Computed values

Formula, Space group, System, Theory, Remark, Result
Ca4N2Se, #63, -, r2SCAN, -, static dielectric constant 23.0
CsK4H5, #12, -, MACE-MPA-0 (machine-learned potential), -, shear modulus (Hill average) 10.70 GPa; Young's modulus (Hill average) 27.22 GPa; Poisson's ratio (Hill average) 0.272; longitudinal speed of sound in a polycrystal 4.122 km/s; transverse speed of sound in a polycrystal 2.308 km/s; elastic Debye temperature 264.0 K
LaRhSn, Pnma, -, r2SCAN, -, states at the Fermi level per eV per atom of its element (La 5d) 0.27; states at the Fermi level per eV per atom of its element (La 4f) 0.044; states at the Fermi level per eV per atom of its element (Rh 4d) 0.19; states at the Fermi level per eV per atom of its element (Sn 5s) 0.017; states at the Fermi level per eV per atom of its element (Sn 5p) 0.25
Yb2RuB6, #55, -, r2SCAN, -, "electrons per atom (filled shells, Yb 5d) 2.0; band centre from the Fermi level (filled shells, Yb 5d) -4.50 eV; electrons per atom (filled shells, Yb 4f) 13.4; band centre from the Fermi level (filled shells, Yb 4f) -1.24 eV; electrons per atom (filled shells, Ru 4d) 7.0; band centre from the Fermi level (filled shells, Ru 4d) -2.98 eV"
La3RuPt2Sn3, #189, -, r2SCAN, -, field gradient Vzz (Sn) -15.7 ×10²¹ V/m²; field gradient's asymmetry (Sn) 0.23
La2SiO5 (−101)/Rh (001) interface, -, -, r2SCAN+rVV10, this method failed a lab check: a work of adhesion's change between two substrates, work of separation 1.39 J/m²; work of adhesion (at most twice the metal's surface energy) 1.39 J/m²; contact angle 123 degrees
Sr2.2Ba0.8V2O8, #166, random mixed crystal, r2SCAN, "The cell didn't keep the structure that is given, since the atoms of one kind of site moved 0.18 Å together, so its values are those of a distorted form", formation energy -3.12 eV/atom
Fe2MnGa, #139, (112)-oriented surface, r2SCAN, -, work function 4.53 eV
Cu8Os4Ta3NbO24, #148, -, r2SCAN+U, -, formation energy -1.63 eV/atom
Mo4ReS9Te, Cm, "sheet, 2 layers", rVV10, -, cleavage energy 0.47 J/m2
amorphous Al54Ca30Si16 oxynitride with 38% N, -, -, r2SCAN+rVV10, a learned potential made the glass, electronic dielectric constant 3.34; static dielectric constant 10.5
BiCuO2, P21/m, -, r2SCAN and r2SCAN+rVV10, -, highest polar longitudinal frequency 689 cm-1